Simulation summary

| crystal | space group | method | reflectance (450 nm) [%] | reflectance (550 nm) [%] | reflectance (633 nm) [%] | reflectance (650 nm) [%] |
|---|---|---|---|---|---|---|
| tetragonal MgRh2Sb | I4/mmm | r²SCAN | 46 | 45 | 48 | 48 |